DFT results

Task: estimate the r2SCAN meta-GGA result for BaO₄U (Pbcm).
Answer: unit-cell volume 389.5 Å³ and number of atoms in the cell 24